{"compound": "Ba₂RuO₂Se₂", "space_group": "C2/m, monoclinic", "system": "absolute temperature 300 K", "method": "r2SCAN", "κ_L along a [W m⁻¹ K⁻¹]": 5.2, "κ_L along b [W m⁻¹ K⁻¹]": 5.7, "LTC along the c-axis [W m⁻¹ K⁻¹]": 3.0}
{"compound": "Ag₂CdGeS₄", "space_group": "Pmn2₁, orthorhombic", "system": "absolute temperature 300 K", "method": "r2SCAN", "κ_L along a [W m⁻¹ K⁻¹]": 0.90, "κ_L along b [W m⁻¹ K⁻¹]": 0.60, "LTC along the c-axis [W m⁻¹ K⁻¹]": 0.72}
{"compound": "PrPS₄", "space_group": "I4₁/acd, tetragonal", "system": "absolute temperature 600 K", "method": "r2SCAN", "κ_L along a [W m⁻¹ K⁻¹]": 1.2, "κ_L along b [W m⁻¹ K⁻¹]": 1.2, "LTC along the c-axis [W m⁻¹ K⁻¹]": 1.2}
{"compound": "Ba₂GaSnAs", "space_group": "P2₁/m, monoclinic", "system": "absolute temperature 300 K", "method": "r2SCAN+rVV10", "lattice component of thermal conductivity (κ_l) [W m⁻¹ K⁻¹]": 1.7, "isotope-pure lattice thermal conductivity (LTC) [W m⁻¹ K⁻¹]": 1.8, "lattice thermal conductivity κ_L for 100 nm grains [W m⁻¹ K⁻¹]": 1.2, "lattice thermal diffusivity [mm²/s]": 1.5, "volumetric heat capacity at constant volume [MJ/(m³ K)]": 1.14, "heat-capacity-weighted anharmonic linewidth (% of frequency)": 1.5}
{"compound": "B1 KF", "system": "absolute temperature 300 K", "method": "r2SCAN", "lattice component of thermal conductivity (κ_l) [W m⁻¹ K⁻¹]": 6.3, "isotope-pure lattice thermal conductivity (LTC) [W m⁻¹ K⁻¹]": 6.3, "lattice thermal conductivity κ_L for 100 nm grains [W m⁻¹ K⁻¹]": 5.0, "lattice thermal diffusivity [mm²/s]": 3.0, "volumetric heat capacity at constant volume [MJ/(m³ K)]": 2.08, "heat-capacity-weighted anharmonic linewidth (% of frequency)": 4.5, "measured": "thermal conductivity = 7.1 W/(m K) (NaCl structure, 298 K)"}
{"compound": "VBSe₃", "space_group": "R3̄, rhombohedral", "system": "absolute temperature 600 K", "method": "r2SCAN+rVV10", "remark": "metallic, and in good metals electrons carry most of the heat; the lattice part leaves out scattering by electrons, so may be too high", "lattice component of thermal conductivity (κ_l) [W m⁻¹ K⁻¹]": 3.2, "isotope-pure lattice thermal conductivity (LTC) [W m⁻¹ K⁻¹]": 3.3, "lattice thermal conductivity κ_L for 100 nm grains [W m⁻¹ K⁻¹]": 2.6, "lattice thermal diffusivity [mm²/s]": 1.5, "volumetric heat capacity at constant volume [MJ/(m³ K)]": 2.12, "heat-capacity-weighted anharmonic linewidth (% of frequency)": 2.7}
{"compound": "NiRhTaO₆", "space_group": "P4₂nm, tetragonal", "system": "absolute temperature 300 K", "method": "r2SCAN+U", "lattice component of thermal conductivity (κ_l) [W m⁻¹ K⁻¹]": 6.1, "isotope-pure lattice thermal conductivity (LTC) [W m⁻¹ K⁻¹]": 6.1, "lattice thermal conductivity κ_L for 100 nm grains [W m⁻¹ K⁻¹]": 3.7, "lattice thermal diffusivity [mm²/s]": 2.1, "volumetric heat capacity at constant volume [MJ/(m³ K)]": 2.89, "heat-capacity-weighted anharmonic linewidth (% of frequency)": 2.1}
{"compound": "SrInAs", "space_group": "Pnma, orthorhombic", "system": "absolute temperature 300 K", "method": "r2SCAN+rVV10", "remark": "metallic, and in good metals electrons carry most of the heat; the lattice part leaves out scattering by electrons, so may be too high", "κ_L along a [W m⁻¹ K⁻¹]": 1.2, "κ_L along b [W m⁻¹ K⁻¹]": 2.5, "LTC along the c-axis [W m⁻¹ K⁻¹]": 1.5}
{"compound": "GaSiPS", "space_group": "P3m1, trigonal", "system": "absolute temperature 600 K", "method": "r2SCAN+rVV10", "κ_L along a [W m⁻¹ K⁻¹]": 26, "κ_L along b [W m⁻¹ K⁻¹]": 26, "LTC along the c-axis [W m⁻¹ K⁻¹]": 1.4}
{"compound": "PtAu₂F₈", "space_group": "P1̄, triclinic", "system": "absolute temperature 300 K", "method": "r2SCAN+rVV10", "κ_L along a [W m⁻¹ K⁻¹]": 2.1, "κ_L along b [W m⁻¹ K⁻¹]": 1.9, "LTC along the c-axis [W m⁻¹ K⁻¹]": 1.9}
{"compound": "CuMg₂InS₄", "space_group": "I4̄2m, tetragonal", "system": "absolute temperature 300 K", "method": "r2SCAN", "κ_L along a [W m⁻¹ K⁻¹]": 8.9, "κ_L along b [W m⁻¹ K⁻¹]": 8.9, "LTC along the c-axis [W m⁻¹ K⁻¹]": 6.8}
{"compound": "Ir3Si4", "space_group": "Pnma", "system": "at 300 K", "method": "r2SCAN", "remark": "metallic, and in good metals electrons carry most of the heat; the lattice part leaves out scattering by electrons, so may be too high", "κ_L along a [W m⁻¹ K⁻¹]": 7.7, "κ_L along b [W m⁻¹ K⁻¹]": 9.6, "LTC along the c-axis [W m⁻¹ K⁻¹]": 8.3}
{"compound": "Ba₂GeAs₂", "space_group": "P2₁/c, monoclinic", "system": "absolute temperature 300 K", "method": "r2SCAN+rVV10", "lattice component of thermal conductivity (κ_l) [W m⁻¹ K⁻¹]": 1.8, "isotope-pure lattice thermal conductivity (LTC) [W m⁻¹ K⁻¹]": 1.8, "lattice thermal conductivity κ_L for 100 nm grains [W m⁻¹ K⁻¹]": 1.3, "lattice thermal diffusivity [mm²/s]": 1.4, "volumetric heat capacity at constant volume [MJ/(m³ K)]": 1.28, "heat-capacity-weighted anharmonic linewidth (% of frequency)": 1.3}
{"compound": "Pr2O2Te", "space_group": "I4/mmm", "system": "at 300 K", "method": "r2SCAN", "lattice component of thermal conductivity (κ_l) [W m⁻¹ K⁻¹]": 7.4, "isotope-pure lattice thermal conductivity (LTC) [W m⁻¹ K⁻¹]": 7.5, "lattice thermal conductivity κ_L for 100 nm grains [W m⁻¹ K⁻¹]": 5.5, "lattice thermal diffusivity [mm²/s]": 4.5, "volumetric heat capacity at constant volume [MJ/(m³ K)]": 1.65, "heat-capacity-weighted anharmonic linewidth (% of frequency)": 1.3}
{"compound": "aeschynite-type YCrWO₆", "system": "absolute temperature 600 K", "method": "r2SCAN+U", "κ_L along a [W m⁻¹ K⁻¹]": 3.5, "κ_L along b [W m⁻¹ K⁻¹]": 4.0, "LTC along the c-axis [W m⁻¹ K⁻¹]": 4.8}
{"compound": "Y₂GeO₅", "space_group": "C2/c, monoclinic", "system": "absolute temperature 300 K", "method": "r2SCAN", "κ_L along a [W m⁻¹ K⁻¹]": 3.3, "κ_L along b [W m⁻¹ K⁻¹]": 3.4, "LTC along the c-axis [W m⁻¹ K⁻¹]": 3.0}
{"compound": "LaNiO3", "space_group": "R-3c", "system": "at 300 K", "method": "r2SCAN+U", "remark": "metallic, and in good metals electrons carry most of the heat; the lattice part leaves out scattering by electrons, so may be too high", "κ_L along a [W m⁻¹ K⁻¹]": 3.2, "κ_L along b [W m⁻¹ K⁻¹]": 3.2, "LTC along the c-axis [W m⁻¹ K⁻¹]": 4.3}
{"compound": "Sr₃Al₃NbSi₂O₁₄", "space_group": "P321, trigonal", "system": "absolute temperature 300 K", "method": "r2SCAN", "κ_L along a [W m⁻¹ K⁻¹]": 2.3, "κ_L along b [W m⁻¹ K⁻¹]": 2.3, "LTC along the c-axis [W m⁻¹ K⁻¹]": 3.2}
{"compound": "Cu₃NbSe₂S₂", "space_group": "Cmm2, orthorhombic", "system": "absolute temperature 600 K", "method": "r2SCAN", "lattice component of thermal conductivity (κ_l) [W m⁻¹ K⁻¹]": 2.4, "isotope-pure lattice thermal conductivity (LTC) [W m⁻¹ K⁻¹]": 2.4, "lattice thermal conductivity κ_L for 100 nm grains [W m⁻¹ K⁻¹]": 1.6, "lattice thermal diffusivity [mm²/s]": 1.3, "volumetric heat capacity at constant volume [MJ/(m³ K)]": 1.87, "heat-capacity-weighted anharmonic linewidth (% of frequency)": 5.9}
{"compound": "RbFeSe₂", "space_group": "C2/c, monoclinic", "system": "absolute temperature 300 K", "method": "r2SCAN+rVV10", "κ_L along a [W m⁻¹ K⁻¹]": 0.98, "κ_L along b [W m⁻¹ K⁻¹]": 0.56, "LTC along the c-axis [W m⁻¹ K⁻¹]": 2.5}
{"compound": "Na3SnSi3O9F", "space_group": "C2/m", "system": "at 300 K", "method": "r2SCAN", "κ_L along a [W m⁻¹ K⁻¹]": 2.7, "κ_L along b [W m⁻¹ K⁻¹]": 2.2, "LTC along the c-axis [W m⁻¹ K⁻¹]": 2.7}
{"compound": "GaAlO₃", "space_group": "Pna2₁, orthorhombic", "system": "absolute temperature 600 K", "method": "r2SCAN", "lattice component of thermal conductivity (κ_l) [W m⁻¹ K⁻¹]": 2.0, "isotope-pure lattice thermal conductivity (LTC) [W m⁻¹ K⁻¹]": 2.0, "lattice thermal conductivity κ_L for 100 nm grains [W m⁻¹ K⁻¹]": 1.9, "lattice thermal diffusivity [mm²/s]": 0.50, "volumetric heat capacity at constant volume [MJ/(m³ K)]": 3.91, "heat-capacity-weighted anharmonic linewidth (% of frequency)": 6.6}
{"compound": "MoO(PO₄)", "space_group": "Cc, monoclinic", "system": "absolute temperature 600 K", "method": "r2SCAN+U", "lattice component of thermal conductivity (κ_l) [W m⁻¹ K⁻¹]": 2.5, "isotope-pure lattice thermal conductivity (LTC) [W m⁻¹ K⁻¹]": 2.5, "lattice thermal conductivity κ_L for 100 nm grains [W m⁻¹ K⁻¹]": 2.2, "lattice thermal diffusivity [mm²/s]": 0.87, "volumetric heat capacity at constant volume [MJ/(m³ K)]": 2.89, "heat-capacity-weighted anharmonic linewidth (% of frequency)": 3.8}
{"compound": "Sr₆Te₃SeS₂", "space_group": "C2/m, monoclinic", "system": "absolute temperature 600 K", "method": "r2SCAN+rVV10", "lattice component of thermal conductivity (κ_l) [W m⁻¹ K⁻¹]": 2.2, "isotope-pure lattice thermal conductivity (LTC) [W m⁻¹ K⁻¹]": 2.2, "lattice thermal conductivity κ_L for 100 nm grains [W m⁻¹ K⁻¹]": 1.6, "lattice thermal diffusivity [mm²/s]": 1.7, "volumetric heat capacity at constant volume [MJ/(m³ K)]": 1.27, "heat-capacity-weighted anharmonic linewidth (% of frequency)": 3.1}
{"compound": "TiAl3-type Pd3In", "space_group": "I4/mmm", "system": "at 600 K", "method": "r2SCAN", "remark": "metallic, and in good metals electrons carry most of the heat; by r2SCAN, their part is 170 W/(m K) at 300 K; the lattice part leaves out scattering by electrons, so may be too high", "κ_L along a [W m⁻¹ K⁻¹]": 2.7, "κ_L along b [W m⁻¹ K⁻¹]": 2.7, "LTC along the c-axis [W m⁻¹ K⁻¹]": 3.5}
{"compound": "BaPtO3", "space_group": "P63mc", "system": "at 300 K", "method": "r2SCAN", "κ_L along a [W m⁻¹ K⁻¹]": 2.1, "κ_L along b [W m⁻¹ K⁻¹]": 2.1, "LTC along the c-axis [W m⁻¹ K⁻¹]": 26}
{"compound": "Cu₂Al₂SeS₃", "space_group": "C2, monoclinic", "system": "absolute temperature 600 K", "method": "r2SCAN", "κ_L along a [W m⁻¹ K⁻¹]": 2.8, "κ_L along b [W m⁻¹ K⁻¹]": 2.5, "LTC along the c-axis [W m⁻¹ K⁻¹]": 2.8}
{"compound": "Mg3Ni5O8", "space_group": "R-3m", "system": "at 600 K", "method": "r2SCAN+U", "κ_L along a [W m⁻¹ K⁻¹]": 9.9, "κ_L along b [W m⁻¹ K⁻¹]": 9.9, "LTC along the c-axis [W m⁻¹ K⁻¹]": 9.8}
{"compound": "RbPd2F5", "space_group": "Imma", "system": "at 300 K", "method": "r2SCAN", "lattice component of thermal conductivity (κ_l) [W m⁻¹ K⁻¹]": 1.1, "isotope-pure lattice thermal conductivity (LTC) [W m⁻¹ K⁻¹]": 1.1, "lattice thermal conductivity κ_L for 100 nm grains [W m⁻¹ K⁻¹]": 1.0, "lattice thermal diffusivity [mm²/s]": 0.48, "volumetric heat capacity at constant volume [MJ/(m³ K)]": 2.24, "heat-capacity-weighted anharmonic linewidth (% of frequency)": 7.7}
{"compound": "Cu₂BeGeS₄", "space_group": "I4̄2m, tetragonal", "system": "absolute temperature 300 K", "method": "r2SCAN", "κ_L along a [W m⁻¹ K⁻¹]": 9.5, "κ_L along b [W m⁻¹ K⁻¹]": 9.5, "LTC along the c-axis [W m⁻¹ K⁻¹]": 8.6}
{"compound": "anhydrite III (CaSO₄)", "space_group": "P6₄22, hexagonal", "system": "absolute temperature 600 K", "method": "r2SCAN", "lattice component of thermal conductivity (κ_l) [W m⁻¹ K⁻¹]": 1.5, "isotope-pure lattice thermal conductivity (LTC) [W m⁻¹ K⁻¹]": 1.5, "lattice thermal conductivity κ_L for 100 nm grains [W m⁻¹ K⁻¹]": 1.4, "lattice thermal diffusivity [mm²/s]": 0.63, "volumetric heat capacity at constant volume [MJ/(m³ K)]": 2.41}
{"compound": "CoFeO(PO₄)", "space_group": "Pnma, orthorhombic", "system": "absolute temperature 600 K", "method": "r2SCAN+U", "lattice component of thermal conductivity (κ_l) [W m⁻¹ K⁻¹]": 2.1, "isotope-pure lattice thermal conductivity (LTC) [W m⁻¹ K⁻¹]": 2.1, "lattice thermal conductivity κ_L for 100 nm grains [W m⁻¹ K⁻¹]": 1.8, "lattice thermal diffusivity [mm²/s]": 0.61, "volumetric heat capacity at constant volume [MJ/(m³ K)]": 3.34, "heat-capacity-weighted anharmonic linewidth (% of frequency)": 5.4}